DFT results

When monoclinic Ga2In2AsSbP2 (Pm, #6) is calculated with DFT (PBEsol), the cell volume is 202.6 Å³ and the number of formula units Z is 1.